Computed values

hcp Ar (P63/mmc); HSE06+D3 (remark: doubtful: two programs disagree under rVV10); V/N 42.4 Å^3/atom
CsBiPdF$_6$ (Cm); DFT (r2SCAN); computed smallest valence-to-conduction band separation at the same k-point 1.83 eV; bandgap calculated with spin–orbit coupling (SOC) 1.62 eV
K3U2Se6 (R-3c); r2SCAN+rVV10; mass per unit volume 5.18 g/cc; energy above the convex hull of competing phases 21 meV/atom; cohesion energy 4.34 eV/atom
RuSbAs (Pmn2$_1$), n-type carriers; r2SCAN + SOC (remark: The undoped crystal's own electrons and holes change the coefficient by 10 μV/K or more up to 10¹⁹ per cm³ at 600 K and up to 10²⁰ at 900 K, and the second set's often at heavier doping and lower temperature too. Those values, of which some even have their sign reversed, hang on the gap, and on giving electrons and holes the same relaxation time. r2SCAN usually makes a gap too narrow. HSE06 gives these bands a gap of 0.72 eV); max. power factor/τ (T = 300 K) 8.7 ×10¹⁰ W/(m K² s); max. power factor/τ (T = 600 K) 29 ×10¹⁰ W/(m K² s); max. power factor/τ (T = 900 K) 56 ×10¹⁰ W/(m K² s)
Fm-3m KI (100) on P4/nmm SnO (001); r2SCAN+rVV10; ideal work of separation 0.18 J/m^2; minimum atom–atom distance between film and substrate 3.85 Å; interface dipole -0.15 eV
HfSnO$_4$ (I-4m2); DFT (r2SCAN); E$_f$ -2.76 eV/atom
Sc$_5$Mg$_4$Pd$_2$ (Pbam); DFT (r2SCAN); mean net atomic charge of Sc from Bader analysis 1.16 e; mean net atomic charge of Mg from Bader analysis 0.03 e; mean net atomic charge of Pd from Bader analysis -2.96 e
Sc$_4$NiCu$_3$ (P4/mmm); DFT (r2SCAN) (remark: metallic, and in good metals electrons carry most of the heat); κ$_e$ (Wiedemann–Franz, 300 K) 34 W/m·K; ratio of bulk to shear moduli (K/G) 2.32; longitudinal sound velocity 5.44 km s⁻¹; transverse sound velocity 2.85 km s⁻¹; average speed of sound 3.18 km s⁻¹; Debye temperature θ$_D$ 372 K; lower limit of lattice thermal conductivity 0.95 W/m·K
CrRhTaO6 (P42nm); r2SCAN+U; mean net atomic charge of Cr from Bader analysis 1.98 e; mean net atomic charge of Rh from Bader analysis 1.64 e; mean net atomic charge of Ta from Bader analysis 3.04 e; mean net atomic charge of O from Bader analysis -1.11 e
Ni$_4$RhAl$_5$ (P4/mmm); DFT (r2SCAN); bulk elastic modulus 184 GPa
titanium(III) oxide (P2$_1$/c); r2SCAN+U; mass per unit volume 4.41 g/cc; vs expt.: Ti2O3 (R-3c): density 4.574 g/cm³ (X-ray)
zinc-blende gallium antimonide, interstitial calcium (Ca$_\text{i}$) diffusion, charge state +2; RPA+ on r2SCAN's orbitals; migration energy for three-dimensional diffusion 1.49 eV
LaTiTeO6 (P312); hybrid DFT (HSE06); magnitude of the largest Ti magnetic moment within atomic spheres 0.17 Bohr magnetons; magnitude of the largest Te magnetic moment within atomic spheres 0.12 Bohr magnetons
La$_4$O$_4$Se$_2$S (Amm2), (010) face, outermost layer S (out of La$_4$O$_4$Se$_2$S), subsurface La$_4$O$_4$S (out of La$_4$O$_4$Se$_2$S) and La$_4$O$_4$Se$_2$S, from the bulk band edges; DFT (r2SCAN); surface electron affinity (EA) 3.02 eV
V$_2$W$_2$Mo$_5$ (P-1); DFT (r2SCAN); spectral width of the hyperbolic regime 0.00 eV; mean ε2 over 800–2500 nm (interband only, no Drude term) 38
AgCuCdGeSe$_4$ (I-4), hole transport; HSE06 + SOC; max. power factor/τ (T = 300 K) 10 ×10¹⁰ W/(m K² s); max. power factor/τ (T = 600 K) 35 ×10¹⁰ W/(m K² s); max. power factor/τ (T = 900 K) 64 ×10¹⁰ W/(m K² s)
Cs$_4$ZrTe$_4$ (P-1); r2SCAN+rVV10; V/N 47.8 Å^3/atom
Ga2AsSb (P3m1), at 4 GPa; PET-OMAD-S (machine-learned potential); V/N 24.0 Å^3/atom
SrCa$_8$Sb$_6$ (R-3); r2SCAN+rVV10; elastic tensor component C$_{11}$ 63.4 GPa; elastic tensor component C$_{12}$ 29.5 GPa; elastic tensor component C$_{13}$ 27.2 GPa; elastic tensor component C$_{33}$ 31.8 GPa; elastic tensor component C$_{44}$ 26.8 GPa; elastic tensor component C$_{14}$ 0.0 GPa
Mg$_8$Sn (Cmcm), (331) face; DFT (r2SCAN); surface energy 0.63 J/m^2
MnTiO$_4$ (Cccm); r2SCAN+U; E$_f$ -2.48 eV/atom
Sc$_6$MgIn (P4/mmm); DFT (r2SCAN); mean net atomic charge of Sc from Bader analysis 0.50 e; mean net atomic charge of Mg from Bader analysis -0.54 e; mean net atomic charge of In from Bader analysis -2.47 e
Na$_2$Sc$_2$Sb$_2$O (I4/mmm); DFT (r2SCAN); 400–700 nm absorption cross section per volume of a sphere in water in the small-particle limit 9.3 μm²/μm³; 700–1350 nm absorption cross section per volume of a sphere in water in the small-particle limit 4.4 μm²/μm³
In2Ga3N3Bi2 (R3m); PET-MAD-S 1.6 (machine-learned potential); E$_f$ -0.11 eV/atom